Computed values

Formula & Symmetry & Functional & Cell volume [Å³] & Number of atoms in the cell & Volume per atom [Å³] \\
\hline
NaSbP2S6 & P2_1 & r2SCAN & 474.6 & 20 & 23.73 \\